Simulation summary

Y3Si2 (Immm, No. 71) by r2SCAN meta-GGA => product of resistivity and electron mean free path along the least favourable axis 42.6 ×10⁻¹⁶ Ω m², transport spin polarization 21 %
RhPdSn4 (P4/mmm) by r2SCAN meta-GGA => product of resistivity and electron mean free path along the least favourable axis 15.1 ×10⁻¹⁶ Ω m²
AlZn5Pd6 (Immm, No. 71) by r2SCAN meta-GGA => product of resistivity and electron mean free path along the least favourable axis 15.7 ×10⁻¹⁶ Ω m²
Cs3Tl2AgBr9 (P-3m1) by r2SCAN+rVV10 => product of resistivity and electron mean free path along the least favourable axis 139 ×10⁻¹⁶ Ω m²
Zn2AgBa (Cmcm, No. 63) by r2SCAN meta-GGA => product of resistivity and electron mean free path along the least favourable axis 34.5 ×10⁻¹⁶ Ω m²
CoMoP2 (Pnma, No. 62) by r2SCAN meta-GGA => product of resistivity and electron mean free path along the least favourable axis 39.5 ×10⁻¹⁶ Ω m²
GaFe4Mn (P-1, No. 2) by r2SCAN meta-GGA => product of resistivity and electron mean free path along the least favourable axis 16.2 ×10⁻¹⁶ Ω m², transport spin polarization 78 %
Ag2Mg5 (Ibam, No. 72) by r2SCAN meta-GGA => product of resistivity and electron mean free path along the least favourable axis 12.7 ×10⁻¹⁶ Ω m²
ZrRh4Al3 (R-3m) by r2SCAN meta-GGA => product of resistivity and electron mean free path along the least favourable axis 24.7 ×10⁻¹⁶ Ω m²
Ti4CN3 (R-3m, No. 166) by r2SCAN meta-GGA => product of resistivity and electron mean free path along the least favourable axis 10.2 ×10⁻¹⁶ Ω m²
Ti3NiAl3Si2 (P-62m) by r2SCAN meta-GGA => product of resistivity and electron mean free path along the least favourable axis 19.4 ×10⁻¹⁶ Ω m², transport spin polarization -41 %
NiLaB4 (I4/mmm, No. 139) by r2SCAN meta-GGA => product of resistivity and electron mean free path along the least favourable axis 23.4 ×10⁻¹⁶ Ω m²
AlSc8 (I4/mmm, No. 139) by r2SCAN meta-GGA => product of resistivity and electron mean free path along the least favourable axis 33.1 ×10⁻¹⁶ Ω m²
YFeAl (Amm2) by r2SCAN meta-GGA => product of resistivity and electron mean free path along the least favourable axis 47.1 ×10⁻¹⁶ Ω m²
Sn3AlIr4Y2 (P-4m2, No. 115) by r2SCAN meta-GGA => product of resistivity and electron mean free path along the least favourable axis 23.2 ×10⁻¹⁶ Ω m²
Ga2IrZr2 (P4/mbm, No. 127) by r2SCAN meta-GGA => product of resistivity and electron mean free path along the least favourable axis 24.0 ×10⁻¹⁶ Ω m²
Sc2Se (Pnma, No. 62) by r2SCAN meta-GGA => product of resistivity and electron mean free path along the least favourable axis 32.1 ×10⁻¹⁶ Ω m², transport spin polarization 6 %
VScP (P4/nmm, No. 129) by r2SCAN meta-GGA => product of resistivity and electron mean free path along the least favourable axis 26.8 ×10⁻¹⁶ Ω m²
Zr6Hf3Sc (C2/m, No. 12) by r2SCAN meta-GGA => product of resistivity and electron mean free path along the least favourable axis 39.1 ×10⁻¹⁶ Ω m²
LaRhIn5 (P4/mmm) by r2SCAN meta-GGA => product of resistivity and electron mean free path along the least favourable axis 25.3 ×10⁻¹⁶ Ω m²
NbNiAs (Pnma) by r2SCAN meta-GGA => product of resistivity and electron mean free path along the least favourable axis 51.8 ×10⁻¹⁶ Ω m²
AlZn2MgCa (I-4m2, No. 119) by r2SCAN meta-GGA => product of resistivity and electron mean free path along the least favourable axis 11.0 ×10⁻¹⁶ Ω m²